Simulation summary

- LuScGe2O7 [C2, No. 5]: MACE-MPA-0+D3(BJ) (machine-learned potential) unit cell volume (22 atoms) 285.9 Å³
- Pb4SnS5 [I4/m, No. 87]: PET-OMat-S (machine-learned potential) unit cell volume 532.7 Å³, number of formula units Z 2